First-principles data

In5PAs4 in R3m by r2SCAN → volume of the conventional unit cell (hexagonal axes) 837.6 Å³, number of atoms in the cell 30